- Ra-Ca-Mg-Bi compound RaCaMgBi₂ [Cmc2₁, No. 36]: r²SCAN+rVV10 Vzz at the Mg nucleus 0.84 ×10²¹ V/m², quadrupole asymmetry parameter for magnesium 0.77, unsigned quadrupole coupling constant (QCC) of Mg 4.04 MHz, frequency of the uppermost Mg NQR line 1.11 MHz